HSE06 + SOC run on CaIn2P2 (R-3m), holes finished: Seebeck coefficient α for a doping density of 1e+18/cm³ at 900 K = 506 μV K⁻¹, Seebeck coefficient α for a doping density of 1e+19/cm³ at 900 K = 313 μV K⁻¹, Seebeck coefficient α for a doping density of 1e+20/cm³ at 900 K = 136 μV K⁻¹
r2SCAN run on cubic ReTa(100) (Pm-3m) finished: work function φ = 3.17 eV
r2SCAN run on monoclinic MgCa2Li4Si2N6 (C2/m), for T = 300 K finished: lattice thermal conductivity = 7.2 W/(m K), isotopically pure lattice thermal conductivity = 7.4 W/(m K), lattice thermal conductivity at a grain size of 100 nm = 5.5 W/(m K), thermal diffusivity α (lattice only) = 2.7 mm²/s, volumetric heat capacity at constant volume = 2.67 MJ/(m³ K), mode-heat-capacity-weighted average anharmonic linewidth as a percentage of frequency = 2.3
r2SCAN+rVV10 run on P-3m1 Ta2C(0001) on P63/mmc InSe(0001) (remark: this method failed a lab check: work of separation) finished: work of separation (WoS) = 1.91 J/m²
HSE06 run on trigonal NiCeTlF6 (P-31c) finished: largest magnitude of the magnetisation integrated over one Ni-centred atomic sphere = 1.76 μ_B, largest magnitude of the magnetisation integrated over one Ce-centred atomic sphere = 0.94 μ_B
r2SCAN run on orthorhombic HgGeN2(100) (Pna21) finished: surface ionization potential = 5.75 eV
r2SCAN run on tetragonal GaIr4Ti5 (P4/mmm) finished: magnetization M = 0.03 μB/atom
r2SCAN+U ΔSCF, scaled to measurement run on triclinic Al17Gd12Si3O45N3 (P1) finished: estimated E_abs (Ce³⁺, lowest 4f→5d) = 2.14 eV
r2SCAN with HSE06 band edges run on AgIr(SO4)2 (C2/m), interstitial Ir (remark: further charges may be stable) finished: 0–0 transition energy for hole capture starting from charge state -1 = 3.01 eV, structural relaxation energy after a defect of charge -1 captures a hole = 0.59 eV, ⟨ħω⟩ (h⁺ capture, initial q = -1) = 67 meV, classical barrier ΔEb for non-radiative hole capture in the -1 charge state = 2.52 eV, PL band maximum ħω_max for radiative capture of a VBM hole in charge state -1 = 2.43 eV, 300 K emission peak width (FWHM) for capture of a VBM hole by the -1 charge state = 0.50 eV
r2SCAN+U run on monoclinic VCrO4 (P2/c) finished: E_hull = 46 meV atom⁻¹, mass per unit volume = 4.81 g/cm³
r2SCAN+U run on 3R-FeAgO2, for T = 300 K finished: phonon thermal conductivity in the a direction inside one 100 nm grain = 12 W/(m K), κL along b in a single 100 nm grain = 12 W/(m K), lattice thermal conductivity κL of an individual 100 nm crystallite along the c axis = 15 W/(m K)
vdW-DF2 run on anti-K2NiF4-type K4OBr2(100), film thickness 10.2 Å finished: CBM depth below vacuum = 2.46 eV
HLE16 run on rhombohedral PtNa2I6 (R-3) finished: calculated band gap = 1.02 eV
r2SCAN run on Cu2BeSiS4 (I-42m) finished: Vzz(Cu) = -2.98 ×10²¹ V/m², EFG asymmetry parameter η at the Cu site = 0.00, size of the Cu NMR quadrupolar coupling CQ = 15.9 MHz, position of the highest-frequency peak in the copper NQR spectrum = 7.93 MHz, Vzz(Be) = 0.147 ×10²¹ V/m², EFG asymmetry parameter η at the Be site = 0.00
r2SCAN run on monoclinic ordered Si0.5Ge0.5O2 (C2/c) finished: mean high-frequency relative permittivity = 2.724, orientationally averaged refractive index in the long-wavelength limit = 1.650
r2SCAN run on tetragonal PbSrF4 (P4/mmm) finished: m*_DOS (electrons) = 0.51 m₀, Nc at room temperature = 9.2e+18 per cm³, gap to the next-higher conduction band = 2.79 eV, mh = 3.5 m₀, valence band DOS mass = 8.3 m₀, effective density of states for holes at room temperature = 6e+20 per cm³